1. ordered In0.5Al0.5Ge (P4/mmm, #123): r2SCAN lowest optical phonon at the zone centre (negative if imaginary) 36.80 cm⁻¹
2. AgI (Cmme, #67): optB88-vdW (remark: doubtful: it relaxed to a cell whose proportions differ from the given one's by over 8%) lowest optical phonon at the zone centre (negative if imaginary) -31.73 cm⁻¹
3. ZnAl4Sb4S (R3m, #160): HSE06 lowest optical phonon at the zone centre (negative if imaginary) 39.94 cm⁻¹
4. BaSeI (Immm, #71), on the lattice of BaTeI: PBEsol lowest optical phonon at the zone centre (negative if imaginary) 36.59 cm⁻¹
5. Ca2PtH4 (I4/mmm, #139): PET-OMAD-S (machine-learned potential) lowest optical phonon at the zone centre (negative if imaginary) 121.5 cm⁻¹
6. AlSbO4 (Cmmm, #65): PBEsol lowest optical phonon at the zone centre (negative if imaginary) 150.7 cm⁻¹, mean lattice thermal conductivity at 300 K 41.83 W/(m K), mean lattice thermal conductivity at 300 K with a single isotope of each element 42.24 W/(m K)
7. ordered In0.25Al0.75N (Amm2, #38): PBEsol lowest optical phonon at the zone centre (negative if imaginary) 129.8 cm⁻¹, mean lattice thermal conductivity at 300 K 82.11 W/(m K), mean lattice thermal conductivity at 300 K with a single isotope of each element 82.62 W/(m K)
8. Zn2STe (R3m): HSE06 lowest optical phonon at the zone centre (negative if imaginary) 37.76 cm⁻¹
9. NaAg4Cl5 (I4/mmm): r2SCAN lowest optical phonon at the zone centre (negative if imaginary) 23.47 cm⁻¹, mean electronic relative permittivity 4.048, long-wavelength refractive index (mean over directions) 2.012, birefringence (extraordinary less ordinary index) -0.027
10. InPd5As (P4/mmm): MACE-MPA-0 (machine-learned potential) lowest optical phonon at the zone centre (negative if imaginary) 79.73 cm⁻¹
11. Ti2WAl3 (P-3m1, #164): PET-OMAD-S (machine-learned potential) lowest optical phonon at the zone centre (negative if imaginary) 136.8 cm⁻¹
12. Sc2Ti4C3 (C2/m, #12): PET-MAD-S 1.6 (machine-learned potential) lowest optical phonon at the zone centre (negative if imaginary) 169.0 cm⁻¹
13. CaTe (P63/mmc): r2SCAN lowest optical phonon at the zone centre (negative if imaginary) 84.78 cm⁻¹
14. Mg2CoPtCu4 (I4/mmm, #139): r2SCAN (remark: not the ground state) lowest optical phonon at the zone centre (negative if imaginary) 80.70 cm⁻¹
15. MgTiO3 (Cmcm): r2SCAN lowest optical phonon at the zone centre (negative if imaginary) -87.76 cm⁻¹
16. ICl3 (P-1, #2), at 4 GPa: PET-OMAD-S+D3(BJ) (machine-learned potential) lowest optical phonon at the zone centre (negative if imaginary) 65.32 cm⁻¹
17. Li4PbSb2 (R-3m, #166): PBEsol lowest optical phonon at the zone centre (negative if imaginary) 56.63 cm⁻¹
18. orthorhombic NiGe (Pnma, #62), -1% uniaxial strain along [001]: HSE06 lowest optical phonon at the zone centre (negative if imaginary) 108.8 cm⁻¹
19. Pt2CuIn (Fm-3m, #225): HSEsol lowest optical phonon at the zone centre (negative if imaginary) 98.16 cm⁻¹
20. NbRuCo2 (P4/mmm, #123), on the lattice of VRuCo2: HSE06 (remark: doubtful) lowest optical phonon at the zone centre (negative if imaginary) 218.3 cm⁻¹
21. LaRu2Si2N (I4/mmm, #139): PBEsol lowest optical phonon at the zone centre (negative if imaginary) 79.16 cm⁻¹
22. Zn4S2SeTe (I-42m, #121): r2SCAN lowest optical phonon at the zone centre (negative if imaginary) 76.02 cm⁻¹
23. PdNiSn4 (P4/mmm, #123), at 6 GPa: HSEsol lowest optical phonon at the zone centre (negative if imaginary) 85.85 cm⁻¹
24. Mg2SnSe4 (I-42m, #121): PBEsol lowest optical phonon at the zone centre (negative if imaginary) 64.31 cm⁻¹, mean electronic relative permittivity 5.979, long-wavelength refractive index (mean over directions) 2.445, birefringence (extraordinary less ordinary index) 0.060